Computed values

## HfNbPtS6 (P3m1, No. 156)
vdW-DF-cx results
calculated band-gap energy: 0.0 eV

## h-BN (P63/mmc, No. 194), (B_{N}–B_{N}) defect complex
r²SCAN results
remark: B_N(+1) may not be converged
pairing energy (positive = bound) for B_{N}^0 + B_{N}^+ -> (B_{N}–B_{N})^+: 3.51 eV